MnSb₄SeS₆ in C2/m | r2SCAN+rVV10 | bulk over shear modulus 1.67 | longitudinal sound speed 3.53 km/s | transverse sound speed 2.04 km/s | mean sound speed 2.26 km/s | Debye temperature 233 K | minimum lattice thermal conductivity 0.51 W/(m K)
film of Pm-3m LaSn₃(111) on I-42d MgGeP₂(100) | r2SCAN+rVV10 (remark: this method failed a lab check: work of separation) | work of separation 1.10 J/m²
Pt₃Pb in Pm-3m, in the unit cell of Pt₃Al | PET-MAD-S 1.6 (machine-learned potential) | lowest optical phonon at the zone centre (negative if imaginary) 134.3 cm⁻¹
BaSbO2Cl in Cmcm, Eu on Sb's site | r2SCAN with HSE06 band edges (remark: further charges may be stable) | unpaired electrons (charge 0) 6 | unpaired electrons (charge -1) 7
ordered Cs₀.₅K₀.₅TiO₆I in C2, +2.4% biaxial strain parallel to (001), zero out-of-plane strain | r2SCAN | energy relative to the unstrained cell 6.345 meV/atom | mean in-plane stress, positive in tension 2.800 GPa
NiCrTe₂ in P2₁/c | r2SCAN+rVV10 | plasma frequency 0.79 eV | rms Fermi velocity 1.56 ×10⁵ m/s | resistivity times mean free path 139 ×10⁻¹⁶ Ω m² | lowest plasma frequency 0.62 eV | highest plasma frequency 0.96 eV | resistivity times mean free path along best axis 99.7 ×10⁻¹⁶ Ω m²
AgTiF₅ in Immm, conduction-band electrons | r2SCAN + SOC | Seebeck coefficient at 600 K (doping 1e+18 per cm³) -775 μV/K | Seebeck coefficient at 600 K (doping 1e+19 per cm³) -577 μV/K | Seebeck coefficient at 600 K (doping 1e+20 per cm³) -379 μV/K | Seebeck coefficient at 600 K (doping 1e+21 per cm³) -188 μV/K
TlScF₄ in C2/c | r2SCAN | mean Bader basin volume (Tl) 29.0 Å³ | mean Bader basin volume (Sc) 8.2 Å³ | mean Bader basin volume (F) 15.3 Å³